Computed values

KAu(IO3)4 [C2] / DFT-r2SCAN / elastic constant (C46): -1.8 GPa
La6As5S [C2/m] / r²SCAN+rVV10 / elastic constant (C44): 60.3 GPa / elastic constant (C55): 60.2 GPa / elastic constant (C66): 45.8 GPa / elastic constant (C15): -20.2 GPa / elastic constant (C25): 20.1 GPa / elastic constant (C35): 0.1 GPa
C28H22Cl4N2Pt [P-1] / r²SCAN+rVV10 / elastic constant (C45): -2.2 GPa / elastic constant (C46): 0.8 GPa / elastic constant (C56): -0.7 GPa
strontium aluminum silicide (SrAlSi) [P-6m2] / DFT-r2SCAN / elastic constant (C11): 141 GPa / elastic constant (C12): 45.6 GPa / elastic constant (C13): 22.4 GPa / elastic constant (C33): 73.6 GPa / elastic constant (C44): 40.0 GPa
holmium tungsten oxide (Ho6WO12) [R-3] / DFT-r2SCAN / elastic constant (C11): 261 GPa / elastic constant (C12): 131 GPa / elastic constant (C13): 102 GPa / elastic constant (C33): 287 GPa / elastic constant (C44): 82.8 GPa / elastic constant (C14): -7.9 GPa
Cu2HfSe2S [C2/m] / DFT-r2SCAN / elastic constant (C46): 1.7 GPa
intermetallic Zr3Cu2Al4 [C2/m] / DFT-r2SCAN / elastic constant (C46): 8.4 GPa
Ba4MgSi2N6 [Fddd] / DFT-r2SCAN / elastic constant (C44): 20.2 GPa / elastic constant (C55): 17.1 GPa / elastic constant (C66): 21.2 GPa